First-principles data

| formula | space group | functional | result |
|---|---|---|---|
| rhombohedral gallium titanium nitride (Ga2Ti5N3) | R-3m, No. 166 | r²SCAN | cell volume (hexagonal axes, Z = 3) 366.3 Å³ |
| monoclinic potassium thallium protactinium sulfide (KTl2PaS4) | P2/m, No. 10 | r²SCAN+rVV10 | unit cell volume 224.6 Å³; number of formula units Z 1 |
| RbCoBiCl6 | P312 | r²SCAN | conventional cell volume (Z = 1) 286.4 Å³ |
| trigonal radium chromium hydride (Ra3Cr2H12) | P-3m1, No. 164 | r²SCAN | unit cell volume (Z = 1) 255.0 Å³; volume per atom 15.00 Å³ |
| monoclinic strontium phosphide (SrP) | C2/m, No. 12 | PBEsol | unit cell volume (16 atoms) 478.7 Å³ |
| V2CAs | P63/mmc | SevenNet-0 (machine-learned potential) | unit-cell volume (8 atoms) 95.72 Å³ |
| Ba2Bi2O5 | P21/c | HSE06 | cell volume V 344.2 Å³; number of formula units Z 2; volume per atom 19.12 Å³ |
| hexagonal AlB3As4 | P-6m2, No. 187 | PBE+D3(BJ) | unit cell volume 159.1 Å³; number of atoms in the cell 8 |
| tetragonal rubidium sodium hafnium fluoride (RbNaHfF6) | P4/nmm, No. 129 | r²SCAN | volume of the conventional unit cell (18 atoms) 318.8 Å³; volume per atom 17.71 Å³ |
| InBr | Cmcm | optB88-vdW | unit cell volume 262.3 Å³; number of formula units Z 4 |
| hexagonal Ti-Ag-Ga compound TiAg2Ga | P63/mmc, No. 194 | r²SCAN | cell volume V 138.1 Å³; number of formula units Z 2 |
| tetragonal potassium strontium osmium oxide (K2SrOsO6) | I4/m, No. 87 | r²SCAN | unit-cell volume (Z = 2) 310.4 Å³ |